BSe2 (space group #14) was studied in G0W0 with the Bethe-Salpeter equation (from r2SCAN) (remark: estimated for the indirect exciton, with the direct one at 2.56 eV), where its calculated optical band gap (G0W0-BSE) equals 2.49 eV.
MgB2C2 (space group #58) was studied in G0W0 with the Bethe-Salpeter equation (from r2SCAN) (remark: estimated for the indirect exciton, with the direct one at 2.62 eV), where its calculated optical band gap (G0W0-BSE) equals 2.19 eV.